BaAu2GeSe2S2 (C2) was studied in r²SCAN+rVV10, where its elastic constant (C46) equals -5.7 GPa.